ZnAgCr4S8 (#216) was studied in DFT-HSE06, where its unit cell volume (56 atoms) equals 1030 Å³ and its volume per atom equals 18.38 Å³.
Within DFT-r2SCAN, Ga5NiLu3 (#189) is found to have a unit cell volume of 161.5 Å³, a number of atoms in the cell of 9 and a volume per atom of 17.94 Å³.
Within DFT-HSE06, W8Cu4Y3SbO32 (#5) is found to have a unit cell volume of 1196 Å³ and a number of formula units Z of 2.
Within DFT (LDA), MgCa3Se4 (#44) is found to have a unit cell volume of 452.7 Å³, a number of formula units Z of 2 and a volume per atom of 28.29 Å³.
CuIr2Ti (#123) was studied in DFT-PBEsol, where its unit cell volume (4 atoms) equals 54.02 Å³.
Within DFT-PBE, CuCaP (#194) is found to have a unit cell volume of 112.7 Å³, a number of formula units Z of 2 and a volume per atom of 18.78 Å³.
Within DFT-HSE06, NiCo8Pd2 (#12) (remark: doubtful: the cell isn't fully relaxed) is found to have a unit cell volume (Z = 2) of 280.3 Å³.
Within r2SCAN+rVV10, SnAu2BaTe4 (#23) is found to have a unit cell volume of 547.4 Å³, a number of atoms in the cell of 16 and a volume per atom of 34.21 Å³.
Within DFT-PBEsol, RhSc5 (#12) is found to have a unit cell volume (Z = 2) of 254.4 Å³.
Within DFT-PBEsol, CrOF2 (#15) is found to have a unit cell volume of 177.4 Å³ and a number of atoms in the cell of 16.
Within DFT-PBE, Ta2O5 (Cmmm) is found to have a unit cell volume of 198.0 Å³ and a number of formula units Z of 2.
Within DFT (LDA), SnGa2Pd2Mg (#160) is found to have a unit cell volume (hexagonal axes) of 329.0 Å³ and a number of formula units Z of 3.